DFT results

Mg₃SiTe in R-3m by r²SCAN+rVV10 -> calculated E_gap 0.9 eV
ordered SrTe₀.₈Se₀.₂ in I4/mmm by r²SCAN + spin-orbit coupling -> S (undoped, 900 K) -406 μV/K
Ga₃InPt in P2₁/m by r2SCAN meta-GGA -> (ρλ)_max (worst transport axis) 26.6 ×10⁻¹⁶ Ω m²
Sr6BeTh6F30 in R-3, (02-21) surface by r²SCAN+rVV10 -> VBM depth below vacuum 3.6 eV
Sn₃Mg₅Sr in Cmcm by r2SCAN meta-GGA -> imaginary part of the interband dielectric function at 0.5 eV 1.1, imaginary part of the interband dielectric function at 0.75 eV 1.7, imaginary part of the interband dielectric function at 1 eV 6.2, imaginary part of the interband dielectric function at 1.25 eV 11, imaginary part of the interband dielectric function at 1.5 eV 19, imaginary part of the interband dielectric function at 2 eV 33
AlSb(111)B/InAs(111)A interface, coincidence cell 4 by r²SCAN+rVV10 with dielectric-dependent hybrid r²SCAN band edges (remark: not checked against measurements) -> Ev(AlSb) - Ev(InAs) 0.16 eV, Ec(AlSb) - Ec(InAs) 1.55 eV [experiment: the interface of AlSb with InAs: valence band offset 0.13 eV (in size), conduction band offset 1.35 eV (in size)]
Cu₂PbNaBr₆ in C2/c by r²SCAN+U+rVV10 -> largest sphere-integrated spin magnetisation 0.27 μ_B, energy difference E_non-AM − EAM between the most stable non-altermagnetic and altermagnetic orders -49 meV per magnetic atom
Pt₆NbTi₅ in Cmmm by r2SCAN meta-GGA -> g(EF) 0.68 per eV per atom
La₂O₄ in C2/m, Cl substituting for O (Cl_O), Wyckoff site 4i, x = 0.43, y = 0, z = 0.57 by r²SCAN with HSE06 band edges -> zero-phonon energy for electron capture at a centre of charge 0 3.52 eV, relaxation energy for electron capture in charge state 0 1.29 eV, mean phonon energy of the q → q − 1 electron-capture transition with q = 0 55 meV, lower bound on the Huang–Rhys factor S for electron capture in charge state 0 23.5, classical barrier for nonradiative electron capture in the 0 charge state 0.96 eV, PL peak position for radiative electron capture by the 0 charge state 2.23 eV
VFeLaCaO₆ in Pc by r²SCAN+U -> hole effective mass along the b axis 2.6 m_0, effective mass of holes in the a direction 5.7 m_0
Mg8Zn2Sn in C2/m by r2SCAN meta-GGA -> imaginary part of the interband dielectric function at 0.5 eV 98, imaginary part of the interband dielectric function at 0.75 eV 51, imaginary part of the interband dielectric function at 1 eV 48, imaginary part of the interband dielectric function at 1.25 eV 59, imaginary part of the interband dielectric function at 1.5 eV 48, imaginary part of the interband dielectric function at 2 eV 27
Bi₂LaBa₃O₉ in P-3m1 by r2SCAN meta-GGA -> orbital-resolved DOS at EF for Ba 5d (eV⁻¹ per Ba atom) 0.001, orbital-resolved DOS at EF for La 5d (eV⁻¹ per La atom) 0.081, orbital-resolved DOS at EF for La 4f (eV⁻¹ per La atom) 0.026, orbital-resolved DOS at EF for Bi 6s (eV⁻¹ per Bi atom) 0.26, orbital-resolved DOS at EF for Bi 6p (eV⁻¹ per Bi atom) 0.052, orbital-resolved DOS at EF for O 2p (eV⁻¹ per O atom) 0.12
CdMg₂Se₃ in Cc, Mg 2p3/2 photoelectron line by HSE06 hybrid DFT -> core-electron binding energy (CEBE) measured from the VB top 48.86 eV
Sn₂GaTa₅ in I4/mcm by r2SCAN meta-GGA -> mean Ta Bader volume 17.1 Å³, mean Ga Bader volume 16.2 Å³, mean Sn Bader volume 21.4 Å³
NiLa₂O₄ in Cmce by PBEsol+U (remark: without LO-TO splitting) -> highest-frequency Γ mode without LO–TO splitting 687 1/cm
Al₂Ga₂InP₅ in I-4m2 by r2SCAN meta-GGA (remark: without LO-TO splitting) -> highest-frequency Γ mode without LO–TO splitting 455 1/cm